Simulation summary

Crystal & Symmetry & Functional & Result \\
\hline
C10H11NO2 & P-1, no. 2 & r²SCAN+rVV10 & unit-cell volume (Z = 2) 409.4 Å³ \\
Mo3Te5 (molybdenum telluride) & Pm, no. 6 & r²SCAN+rVV10 & volume of the conventional unit cell 1643 Å³; number of formula units Z 8 \\
CsRbIn2Sb2Te2 & P-1, no. 2 & r²SCAN+rVV10 & conventional cell volume (16 atoms) 638.1 Å³; volume per atom 39.88 Å³ \\
CdAs4 (cadmium arsenide) & P2_1/c, no. 14 & DFT-r2SCAN & unit cell volume 245.6 Å³; number of atoms in the cell 10 \\
rock-salt NaF & - & DFT-PBEsol & cell volume (8 atoms) 100.3 Å³ \\
RbKNa2S2 (rubidium potassium sodium sulfide) & P4mm, no. 99 & SevenNet-0 (machine-learned potential) & volume of the conventional unit cell 166.8 Å³; number of formula units Z 1 \\
InAl2NP2 & I-4m2, no. 119 & DFT-PBEsol & cell volume V (12 atoms) 211.6 Å³; volume per atom 17.63 Å³ \\
PbOS & P4/nmm, no. 129 & PBE+D3(BJ) & unit cell volume (Z = 2) 103.5 Å³ \\
NaYSe2 & C2/m & DFT-r2SCAN & unit cell volume (40 atoms) 1006 Å³ \\
KNaAg2Se2 (potassium sodium silver selenide) & P-3m1, no. 164 & DFT-HSE06 & unit cell volume 150.7 Å³; number of formula units Z 1 \\
Ca2GeO4 & Fddd, no. 70 & BEEF-vdW & volume of the conventional unit cell 817.5 Å³; number of atoms in the cell 56; volume per atom 14.60 Å³ \\
LaNiSi (lanthanum nickel silicide) & I4_1md, no. 109 & OFR2 & unit-cell volume 239.2 Å³; number of atoms in the cell 12 \\
Ru2ZrGe & P4/mmm & DFT-r2SCAN & volume of the unit cell 60.89 Å³; number of formula units Z 1 \\
intermetallic RuRh & P4/nmm, no. 129 & DFT-r2SCAN & volume of the unit cell (4 atoms) 54.47 Å³; volume per atom 13.62 Å³ \\
ScHfS (scandium hafnium sulfide) & P4/nmm, no. 129 & SevenNet-0 (machine-learned potential) & unit cell volume (Z = 2) 115.7 Å³ \\
AlB2-type BaGa2 & - & MS-B86bl & conventional cell volume 87.12 Å³; number of formula units Z 1 \\
Ni3ZnN & Pm-3m & DFT-PBE & conventional cell volume 53.40 Å³; number of formula units Z 1 \\
PrNiGe3 & Cmmm & DFT-r2SCAN & cell volume (20 atoms) 378.6 Å³ \\
Fe3P & I-4 & DFT-r2SCAN & unit cell volume (Z = 8) 363.8 Å³; volume per atom 11.37 Å³ \\
Li2GeAs2 & Fdd2, no. 43 & r²SCAN+rVV10 & unit cell volume (Z = 8) 806.4 Å³ \\
PbAl2ZrO6 (lead aluminum zirconium oxide) & P-3m1, no. 164 & DFT-PBEsol & conventional cell volume (10 atoms) 121.3 Å³ \\
NaClF & I4/mmm & DFT-PBEsol & unit cell volume 203.9 Å³; number of formula units Z 4 \\
Ge2SeTe & Pmm2, no. 25 & DFT-PBEsol & unit-cell volume (4 atoms) 96.94 Å³ \\
Ba2Ga6O11 (barium gallium oxide) & Pnnm, no. 58 & DFT-r2SCAN & cell volume 1032 Å³; number of atoms in the cell 76 \\
NiZn2Cu5 & Pmmm & DFT-r2SCAN & conventional cell volume 94.30 Å³; number of formula units Z 1 \\
intermetallic HfAu2In & Fm-3m, no. 225 & SevenNet-l3i5 (machine-learned potential) & unit cell volume (16 atoms) 314.4 Å³ \\
Cs2NpO4 (cesium neptunium oxide) & I4/mmm, no. 139 & DFT-r2SCAN & volume of the conventional unit cell (Z = 2) 286.2 Å³ \\
Cd7Se5Te2 & R3m, no. 160 & DFT-PBEsol & cell volume (hexagonal axes) 1255 Å³; number of atoms in the cell 42 \\
Sr3PbCl8 (strontium lead chloride) & I4/mmm, no. 139 & r²SCAN+rVV10 & volume of the unit cell (Z = 2) 671.8 Å³ \\
KZn4P3 (potassium zinc phosphide) & R-3m, no. 166 & MACE-MPA-0+D3(BJ) (machine-learned potential) & cell volume (hexagonal axes, 24 atoms) 467.6 Å³; volume per atom 19.48 Å³ \\
Mg3As2 (magnesium arsenide) & Pn-3m, no. 224 & DFT-PBEsol & unit cell volume 234.1 Å³; number of formula units Z 2; volume per atom 23.41 Å³ \\
La3YSb4Te4 & Pmm2, no. 25 & r²SCAN+rVV10 & unit cell volume (Z = 1) 363.2 Å³ \\